DFT results

## BaNdO$_4$B [R32, No. 155]
DFT (r2SCAN) results
largest squared coupling factor of the longitudinal thickness mode: 6.2 %
d$_{33}$,max: 16.8 pC/N
maximum longitudinal piezoelectric constant e$_{33}$: 1.56 C/m²
maximum effective transverse piezoelectric coefficient e$_{31}$,f: 2.16 C/m²
maximum piezoelectric voltage constant g$_{33}$: 56.2 mV m/N
max. harvester FoM e$_{31}$,f²/ε: 17.7 GPa

## Ge5SiN8 [I-4], +6.75% shear strain between [100] and [001]
DFT (r2SCAN) results
total (electronic + ionic) dielectric constant: 10.8

## LiBPO4F [P21]
DFT (r2SCAN) results
D$_{calc}$: 2.51 g/cc

## GaMn$_3$As [P4/nmm, No. 129], transition: Néel
PBE force theorem results
force-theorem Weiss temperature: -819 K